DFT results

Calculations on Sn on As's site in LiAsSe2 (space group Cc) (in the growth that favours it most) with r2SCAN with HSE06 band edges yield a formation energy (E_F = E_g/2) of 0.78 eV.
Calculations on a H interstitial in BaZn(BO3)F (space group P-6) (in the growth that favours it most) with r2SCAN with HSE06 band edges yield a formation energy (E_F = E_g/2) of 1.19 eV.
Calculations on F incorporated on the Se sublattice in Cu2CdGeTeSe3 (space group Cm) (site 2a at 0.89 0 0.75, in the growth that favours it most) with r2SCAN+rVV10 with HSE06 band edges yield a formation energy (E_F = E_g/2) of 1.45 eV.
Calculations on P on Si's site in LaSiBO5 (space group P31) (in the growth that favours it most) with r2SCAN with HSE06 band edges yield a formation energy (E_F = E_g/2) of 0.46 eV.
Calculations on C incorporated on the P sublattice in Ca8AsP3I4 (space group R-3m) (in the growth that favours it most) with r2SCAN+rVV10 with HSE06 band edges yield a formation energy (E_F = E_g/2) of 1.57 eV.
With r2SCAN with HSE06 band edges, we obtain for interstitial H in Sr2AlNbO6 (space group Fm-3m) (in the growth that favours it most) a formation energy (E_F = E_g/2) of 1.21 eV.
Calculations on Cl incorporated on the S sublattice in hafnium disulphide (space group R-3m) (in the growth that favours it most) with r2SCAN+rVV10 with HSE06 band edges yield a formation energy (E_F = E_g/2) of -0.57 eV.
With r2SCAN+rVV10 with HSE06 band edges, we obtain for a H interstitial in Sr5Al2Sb6 (space group Pnma) (in the growth that favours it most) (remark: further charges may be stable) a formation energy (E_F = E_g/2) of 1.14 eV.
With r2SCAN with HSE06 band edges, we obtain for C incorporated on the N sublattice in ordered In0.25Ga0.75N (space group Cm) (site 2a at 0.69 0 0.69, in equilibrium with the phases into which the crystal would decompose) (remark: further charges may be stable) a formation energy (E_F = E_g/2) of 2.91 eV.
With r2SCAN with HSE06 band edges, we obtain for Ti on Si's site in HP2-SiS2 (space group P21/c) (site 4e at 0.37 0.13 0.0, in the growth that favours it most) a formation energy (E_F = E_g/2) of 0.75 eV.
Calculations on the F self-interstitial in BiB2O4F (space group P3_2) (in the growth that favours it most) with r2SCAN with HSE06 band edges yield a formation energy (E_F = E_g/2) of 1.37 eV.
With r2SCAN with HSE06 band edges, we obtain for a H interstitial in t-lanthanum niobate (in the growth that favours it most) (remark: further charges may be stable) a formation energy (E_F = E_g/2) of 0.99 eV.